PBEsol+DMFT at 600 K with a fixed double counting, paramagnetic predicts that orthorhombic CrFe$_{2}$AlGe$_{2}$ (No. 65) (double counting: fixed, kelvin: 600) has a gap in the paramagnetic DMFT spectral function of 0.0 eV, a m*/m$_{band}$ (DMFT) of 3.2, a Sommerfeld coefficient γ per formula unit from DMFT of 86.1 mJ/(mol K²), a long-time μ$_{loc}$ (DMFT) of 1.7 μ_B and an equal-time local moment from DMFT of 2.55 μ_B.
r2SCAN with the coupling to phonons gives KLaRu4P4 (P4/mmm) an electronic heat capacity coefficient γ$_{el}$ (r2SCAN functional) of 9.32 mJ/(mol K²).